Computed values

## Rh4CoAl3 (P3m1)
r²SCAN results
remark: another spin order may be lower
total magnetic moment: 0.97 μB/formula unit

## cubic Cu$_3$TaTe$_2$Se$_2$ (No. 216)
HSE06 results
net moment per formula unit: 0.00 μB

## tetragonal Sr$_4$CdO$_5$ (No. 87)
r²SCAN results
total spin moment: 0.00 μB/formula unit

## FeTa2O6 (C2/m)
HSE06 results
remark: another spin order may be lower
magnetic moment: 4.00 μB/formula unit

## HfVTe4 (P2/m)
WC results
magnetic moment: 1.37 μB/formula unit

## rhombohedral FeAg (No. 166)
PBE results
remark: another spin order may be lower
total magnetic moment: 2.84 μB/formula unit

## rhombohedral MgY$_2$Ni$_9$ (No. 160)
HSEsol results
total magnetic moment per formula unit: 3.30 μB

## tetragonal CaRhCoP$_2$ (No. 119)
PBEsol results
remark: other calculations of this phase find no net moment
total spin moment per formula unit: 0.55 μB

## Ta5Mo3 (P4/mmm)
r²SCAN results
net moment per formula unit: 0.00 μB

## orthorhombic NiMnO$_2$(OH) (No. 36)
r2SCAN+U results
total spin moment per formula unit: 0.00 μB

## orthorhombic YPS (No. 62)
r2SCAN+rVV10 results
magnetic moment: 0.00 μB per formula unit

## cubic Co$_2$MnSn (No. 225)
HSE06 results
net magnetic moment: 7.46 μB/formula unit

## Rb3AuPb4H2 (P-4m2)
r2SCAN+rVV10 results
total magnetic moment: 0.00 μB/formula unit

## hexagonal Hf$_5$Ga$_3$ (No. 193)
r²SCAN results
net moment per formula unit: 0.8 μB

## CuCr2Se2SCl (P41)
r²SCAN results
total magnetic moment per formula unit: 6.00 μB

## Mg2Pd5Tl (Pbam)
r²SCAN results
total spin moment: 0.00 μB/formula unit

## AgCuCl4 (P2/c)
r2SCAN+D4 results
remark: the magnetic order is undecided
total magnetic moment: 0.03 μB/formula unit

## trigonal CaVZnF$_6$ (No. 149)
ωB97X results
remark: another spin order may be lower
net moment: 3.00 μB/formula unit

## NaB3O5 (Fdd2)
PBE results
total magnetic moment per formula unit: 0.00 μB

## monoclinic NbOBr$_2$ (No. 3)
r2SCAN+D4 results
total magnetic moment: 0.00 μB/formula unit

## monoclinic LiGe$_2$Br$_5$ (No. 8)
r2SCAN+rVV10 results
total spin moment: 0.00 μB per formula unit

## monoclinic VCo$_3$Pd$_2$ (No. 12)
r²SCAN results
remark: doubtful
magnetic moment per formula unit: 3.48 μB

## orthorhombic TiFe$_2$Pd$_6$ (No. 69)
r²SCAN results
total magnetic moment: 7.2 μB per formula unit

## triclinic CrCoTe$_2$Br$_2$ (No. 2)
TASK results
remark: another spin order may be lower
magnetic moment: 4.49 μB/formula unit